First-principles data

We ran r²SCAN+rVV10 on the (001) face of CsMo2As2 (I4/mmm, tetragonal) (differently terminated) and found that its surface energy is 1.0 J/m2.